| crystal | space group | system | method | remark | result |
|---|---|---|---|---|---|
| Rb3CuO2 (rubidium copper oxide) | P21/c | electrons | HSE06 + SOC | - | largest ratio of power factor to scattering time at 300 K 3.5 ×10¹⁰ W/(m K² s); largest ratio of power factor to scattering time at 600 K 9.9 ×10¹⁰ W/(m K² s); largest ratio of power factor to scattering time at 900 K 17 ×10¹⁰ W/(m K² s) |
| Cu2ZnSiTe2S2 | C2 | electrons | r2SCAN + SOC | - | maximum PF/τ at 300 K with a Seebeck coefficient of at least 100 μV/K in magnitude 5.6 ×10¹⁰ W/(m K² s); maximum PF/τ at 600 K with a Seebeck coefficient of at least 100 μV/K in magnitude 18 ×10¹⁰ W/(m K² s); maximum PF/τ at 900 K with a Seebeck coefficient of at least 100 μV/K in magnitude 42 ×10¹⁰ W/(m K² s) |
| grossite CaAl4O7 | - | electrons | r2SCAN + SOC | - | largest ratio of power factor to scattering time at 300 K 2.8 ×10¹⁰ W/(m K² s); largest ratio of power factor to scattering time at 600 K 7.6 ×10¹⁰ W/(m K² s); largest ratio of power factor to scattering time at 900 K 14 ×10¹⁰ W/(m K² s) |
| BaCuAs (barium copper arsenide) | P63/mmc | holes | HSE06 + SOC | - | largest ratio of power factor to scattering time at 300 K 4.2 ×10¹⁰ W/(m K² s); largest ratio of power factor to scattering time at 600 K 13 ×10¹⁰ W/(m K² s); largest ratio of power factor to scattering time at 900 K 23 ×10¹⁰ W/(m K² s) |
| Cu2Ga2Te3S | C2 | electrons | HSE06 + SOC | - | maximum PF/τ at 300 K with a Seebeck coefficient of at least 100 μV/K in magnitude 4.9 ×10¹⁰ W/(m K² s); maximum PF/τ at 600 K with a Seebeck coefficient of at least 100 μV/K in magnitude 18 ×10¹⁰ W/(m K² s); maximum PF/τ at 900 K with a Seebeck coefficient of at least 100 μV/K in magnitude 43 ×10¹⁰ W/(m K² s) |
| MgV2O6 (magnesium vanadium oxide) | C2/c | holes | r2SCAN + SOC | - | largest ratio of power factor to scattering time at 300 K 10 ×10¹⁰ W/(m K² s); largest ratio of power factor to scattering time at 600 K 16 ×10¹⁰ W/(m K² s); largest ratio of power factor to scattering time at 900 K 19 ×10¹⁰ W/(m K² s) |
| AgGaAl4S8 (silver gallium aluminum sulfide) | P-42m | electrons | HSE06 + SOC | - | maximum PF/τ at 300 K with a Seebeck coefficient of at least 100 μV/K in magnitude 9.9 ×10¹⁰ W/(m K² s) |
| TaS3 | P21/m | holes | r2SCAN + SOC | The undoped crystal's own electrons and holes change the coefficient by 10 μV/K or more up to 10¹⁹ per cm³ at 300 K, up to 10²⁰ at 600 K and up to 10²⁰ at 900 K, and the second set's often at heavier doping and lower temperature too. Those values, of which some even have their sign reversed, hang on the gap, and on giving electrons and holes the same relaxation time. r2SCAN usually makes a gap too narrow. HSE06 gives these bands a gap of 0.49 eV | largest ratio of power factor to scattering time at 300 K 16 ×10¹⁰ W/(m K² s); largest ratio of power factor to scattering time at 600 K 26 ×10¹⁰ W/(m K² s); largest ratio of power factor to scattering time at 900 K 26 ×10¹⁰ W/(m K² s) |
| In3SbS6 | P21/m | electrons | r2SCAN + SOC | - | largest ratio of power factor to scattering time at 300 K 12 ×10¹⁰ W/(m K² s); largest ratio of power factor to scattering time at 600 K 27 ×10¹⁰ W/(m K² s); largest ratio of power factor to scattering time at 900 K 39 ×10¹⁰ W/(m K² s) |
| KSmTe2 (potassium samarium telluride) | R-3m | electrons | r2SCAN + SOC | - | largest ratio of power factor to scattering time at 300 K 13 ×10¹⁰ W/(m K² s); largest ratio of power factor to scattering time at 600 K 36 ×10¹⁰ W/(m K² s); largest ratio of power factor to scattering time at 900 K 63 ×10¹⁰ W/(m K² s) |
| LiTaO3 (lithium tantalum oxide) | Pnma | electrons | HSE06 + SOC | - | largest ratio of power factor to scattering time at 300 K 4.3 ×10¹⁰ W/(m K² s); largest ratio of power factor to scattering time at 600 K 12 ×10¹⁰ W/(m K² s); largest ratio of power factor to scattering time at 900 K 20 ×10¹⁰ W/(m K² s) |
| benitoite-type BaTiSi3O9 | - | holes | r2SCAN + SOC | - | largest ratio of power factor to scattering time at 300 K 13 ×10¹⁰ W/(m K² s); largest ratio of power factor to scattering time at 600 K 26 ×10¹⁰ W/(m K² s); largest ratio of power factor to scattering time at 900 K 31 ×10¹⁰ W/(m K² s) |
| PbGaO(BO3) | Pnma | electrons | r2SCAN + SOC | - | largest ratio of power factor to scattering time at 300 K 17 ×10¹⁰ W/(m K² s); largest ratio of power factor to scattering time at 600 K 31 ×10¹⁰ W/(m K² s); largest ratio of power factor to scattering time at 900 K 41 ×10¹⁰ W/(m K² s) |
| Hf7ZrO16 (hafnium zirconium oxide) | I-4m2 | holes | HSE06 + SOC | - | largest ratio of power factor to scattering time at 300 K 47 ×10¹⁰ W/(m K² s); largest ratio of power factor to scattering time at 600 K 77 ×10¹⁰ W/(m K² s); largest ratio of power factor to scattering time at 900 K 90 ×10¹⁰ W/(m K² s) |
| Ba(AsF6)2 | P1 | holes | r2SCAN + SOC | The holes are so heavy that they may hop rather than move in bands, which the calculation assumes | largest ratio of power factor to scattering time at 300 K 2.9 ×10¹⁰ W/(m K² s); largest ratio of power factor to scattering time at 600 K 2.3 ×10¹⁰ W/(m K² s); largest ratio of power factor to scattering time at 900 K 2.0 ×10¹⁰ W/(m K² s) |
| La(H2PO2)3 | P-1 | holes | r2SCAN + SOC | - | largest ratio of power factor to scattering time at 300 K 5.8 ×10¹⁰ W/(m K² s); largest ratio of power factor to scattering time at 600 K 7.5 ×10¹⁰ W/(m K² s); largest ratio of power factor to scattering time at 900 K 7.3 ×10¹⁰ W/(m K² s) |
| SrGeTeO6 | P312 | holes | HSE06 + SOC | The holes are so heavy that they may hop rather than move in bands, which the calculation assumes | largest ratio of power factor to scattering time at 300 K 19 ×10¹⁰ W/(m K² s); largest ratio of power factor to scattering time at 600 K 20 ×10¹⁰ W/(m K² s); largest ratio of power factor to scattering time at 900 K 20 ×10¹⁰ W/(m K² s) |
| ZrGeO4 | I41/amd | holes | r2SCAN + SOC | - | largest ratio of power factor to scattering time at 300 K 23 ×10¹⁰ W/(m K² s); largest ratio of power factor to scattering time at 600 K 47 ×10¹⁰ W/(m K² s); largest ratio of power factor to scattering time at 900 K 58 ×10¹⁰ W/(m K² s) |
| Sr2P4O12·6H2O | P-1 | electrons | r2SCAN + SOC | - | largest ratio of power factor to scattering time at 300 K 3.0 ×10¹⁰ W/(m K² s); largest ratio of power factor to scattering time at 600 K 8.3 ×10¹⁰ W/(m K² s); largest ratio of power factor to scattering time at 900 K 15 ×10¹⁰ W/(m K² s) |
| CaSn4Te5 (calcium tin telluride) | Immm | electrons | HSE06 + SOC | - | maximum PF/τ at 300 K with a Seebeck coefficient of at least 100 μV/K in magnitude 10 ×10¹⁰ W/(m K² s); maximum PF/τ at 600 K with a Seebeck coefficient of at least 100 μV/K in magnitude 31 ×10¹⁰ W/(m K² s) |
| Hg2Ge2AsP3 | C2 | holes | r2SCAN + SOC | The undoped crystal's own electrons and holes change the coefficient by 10 μV/K or more up to 10¹⁸ per cm³ at 300 K, up to 10¹⁹ at 600 K and up to 10¹⁹ at 900 K, and the second set's often at heavier doping and lower temperature too. Those values, of which some even have their sign reversed, hang on the gap, and on giving electrons and holes the same relaxation time. r2SCAN usually makes a gap too narrow. HSE06 gives these bands a gap of 0.49 eV | largest ratio of power factor to scattering time at 300 K 8.3 ×10¹⁰ W/(m K² s); largest ratio of power factor to scattering time at 600 K 29 ×10¹⁰ W/(m K² s); largest ratio of power factor to scattering time at 900 K 53 ×10¹⁰ W/(m K² s) |
| Na3RhH6 (sodium rhodium hydride) | Pnma | holes | r2SCAN + SOC | The holes are so heavy that they may hop rather than move in bands, which the calculation assumes | largest ratio of power factor to scattering time at 300 K 1.5 ×10¹⁰ W/(m K² s); largest ratio of power factor to scattering time at 600 K 1.1 ×10¹⁰ W/(m K² s); largest ratio of power factor to scattering time at 900 K 1.5 ×10¹⁰ W/(m K² s) |
| La2Zr2O5S2 | I4/mmm | electrons | r2SCAN + SOC | - | maximum PF/τ at 600 K with a Seebeck coefficient of at least 100 μV/K in magnitude 10 ×10¹⁰ W/(m K² s); maximum PF/τ at 900 K with a Seebeck coefficient of at least 100 μV/K in magnitude 23 ×10¹⁰ W/(m K² s) |
| BaAgInSe3 | P21/m | holes | r2SCAN + SOC | The undoped crystal's own electrons and holes change the coefficient by 10 μV/K or more up to 10¹⁸ per cm³ at 900 K, and the second set's often at heavier doping and lower temperature too. Those values hang on the gap, and on giving electrons and holes the same relaxation time. r2SCAN usually makes a gap too narrow. HSE06 gives these bands a gap of 1.30 eV | largest ratio of power factor to scattering time at 300 K 7.5 ×10¹⁰ W/(m K² s); largest ratio of power factor to scattering time at 600 K 13 ×10¹⁰ W/(m K² s); largest ratio of power factor to scattering time at 900 K 16 ×10¹⁰ W/(m K² s) |
| AgAlTeS | Cc | electrons | r2SCAN + SOC | - | maximum PF/τ at 600 K with a Seebeck coefficient of at least 100 μV/K in magnitude 4.7 ×10¹⁰ W/(m K² s); maximum PF/τ at 900 K with a Seebeck coefficient of at least 100 μV/K in magnitude 12 ×10¹⁰ W/(m K² s) |
| Cd2OS | Cmc21 | electrons | r2SCAN + SOC | The undoped crystal's own electrons and holes change the coefficient by 10 μV/K or more up to 10¹⁸ per cm³ at 600 K and up to 10¹⁹ at 900 K, and the second set's often at heavier doping and lower temperature too. Those values hang on the gap, and on giving electrons and holes the same relaxation time. r2SCAN usually makes a gap too narrow. HSE06 gives these bands a gap of 1.06 eV | largest ratio of power factor to scattering time at 300 K 1.4 ×10¹⁰ W/(m K² s); largest ratio of power factor to scattering time at 600 K 3.8 ×10¹⁰ W/(m K² s); largest ratio of power factor to scattering time at 900 K 6.9 ×10¹⁰ W/(m K² s) |
| NASICON-type NaSn2(PO4)3 | R-3 | holes | r2SCAN + SOC | The holes are so heavy that they may hop rather than move in bands, which the calculation assumes | largest ratio of power factor to scattering time at 300 K 4.5 ×10¹⁰ W/(m K² s); largest ratio of power factor to scattering time at 600 K 5.3 ×10¹⁰ W/(m K² s); largest ratio of power factor to scattering time at 900 K 5.8 ×10¹⁰ W/(m K² s) |
| Na3POS3 | Cmc21 | electrons | r2SCAN + SOC | - | maximum PF/τ at 300 K with a Seebeck coefficient of at least 100 μV/K in magnitude 4.2 ×10¹⁰ W/(m K² s); maximum PF/τ at 600 K with a Seebeck coefficient of at least 100 μV/K in magnitude 18 ×10¹⁰ W/(m K² s) |
| Mg2InSbO6 | R3 | electrons | r2SCAN + SOC | - | largest ratio of power factor to scattering time at 300 K 2.4 ×10¹⁰ W/(m K² s); largest ratio of power factor to scattering time at 600 K 6.5 ×10¹⁰ W/(m K² s); largest ratio of power factor to scattering time at 900 K 12 ×10¹⁰ W/(m K² s) |
| Al8SbAs7 | F-43m | electrons | r2SCAN + SOC | - | largest ratio of power factor to scattering time at 300 K 4.9 ×10¹⁰ W/(m K² s); largest ratio of power factor to scattering time at 600 K 18 ×10¹⁰ W/(m K² s); largest ratio of power factor to scattering time at 900 K 39 ×10¹⁰ W/(m K² s) |
| ErSCl | Pmmn | holes | r2SCAN + SOC | - | maximum PF/τ at 300 K with a Seebeck coefficient of at least 100 μV/K in magnitude 8.1 ×10¹⁰ W/(m K² s) |
| La4O4Se3 | Amm2 | holes | r2SCAN + SOC | - | largest ratio of power factor to scattering time at 300 K 55 ×10¹⁰ W/(m K² s); largest ratio of power factor to scattering time at 600 K 79 ×10¹⁰ W/(m K² s); largest ratio of power factor to scattering time at 900 K 90 ×10¹⁰ W/(m K² s) |